{"formula": "Ba2PtAu", "sg": "Amm2, No. 38", "xc": "HSE", "volume of the conventional unit cell [Å³]": 256.3, "number of atoms in the cell": 8, "volume per atom [Å³]": 32.03}
{"formula": "Pb4SnSeTe4", "sg": "I4/mmm, No. 139", "xc": "WC", "conventional cell volume (20 atoms) [Å³]": 650.1, "volume per atom [Å³]": 32.51}
{"formula": "Li2MgNi3O6", "sg": "C2/m, No. 12", "xc": "r²SCAN", "unit cell volume (24 atoms) [Å³]": 206.6, "volume per atom [Å³]": 8.610}
{"formula": "zinc-blende manganese sulfide", "xc": "MS2", "unit cell volume [Å³]": 168.6, "number of atoms in the cell": 8}
{"formula": "Sr2MnBiO6", "sg": "Fm-3m, No. 225", "xc": "GGA-PBEsol", "unit cell volume (40 atoms) [Å³]": 524.5, "volume per atom [Å³]": 13.11}
{"formula": "orthorhombic tungsten trioxide", "sg": "Pbcn, No. 60", "xc": "GGA-PBEsol", "cell volume (32 atoms) [Å³]": 437.8}
{"formula": "ThMg2", "sg": "I4/mmm", "xc": "r²SCAN", "cell volume [Å³]": 158.4, "number of atoms in the cell": 6, "volume per atom [Å³]": 26.40}
{"formula": "KCu4P2", "sg": "R-3m, No. 166", "xc": "r²SCAN+rVV10", "conventional cell volume (hexagonal axes) [Å³]": 341.2, "number of formula units Z": 3, "volume per atom [Å³]": 16.25}
{"formula": "tungsten diboride", "sg": "R-3m, No. 166", "xc": "r²SCAN+SOC", "volume of the conventional unit cell (hexagonal axes, Z = 6) [Å³]": 164.1, "volume per atom [Å³]": 9.118}
{"formula": "RhPdAs", "sg": "P4/nmm, No. 129", "xc": "SCAN+rVV10", "volume of the unit cell [Å³]": 91.10, "number of formula units Z": 2}
{"formula": "cadmium indium selenide", "sg": "I422, No. 97", "xc": "GGA-PBEsol", "unit cell volume [Å³]": 361.6, "number of atoms in the cell": 14}
{"formula": "HfVSiGe", "sg": "Pmm2", "xc": "GGA-PBE", "unit cell volume [Å³]": 128.4, "number of formula units Z": 2}
{"formula": "Re2Se3S", "sg": "Imm2, No. 44", "xc": "r²SCAN+rVV10", "cell volume V [Å³]": 463.0, "number of atoms in the cell": 24, "volume per atom [Å³]": 19.29}
{"formula": "HfWCN", "sg": "P3m1, No. 156", "xc": "PET-OMAD-S (machine-learned potential)", "volume of the conventional unit cell [Å³]": 44.19, "number of formula units Z": 1, "volume per atom [Å³]": 11.05}
{"formula": "Hf3VN4", "sg": "Cmmm, No. 65", "xc": "GGA-PBEsol", "unit-cell volume [Å³]": 172.9, "number of formula units Z": 2}
{"formula": "MgZrSb", "sg": "P4/nmm, No. 129", "xc": "MS-B86bl", "unit-cell volume (6 atoms) [Å³]": 140.4}